Computed values

Cs5Am2S4ICl8 in Immm by r2SCAN+rVV10 → total spin moment 0.00 μB per formula unit
hexagonal Mn2SbP2 in P6_3/mmc by LDA (remark: another spin order may be lower) → total spin moment 3.77 μB per formula unit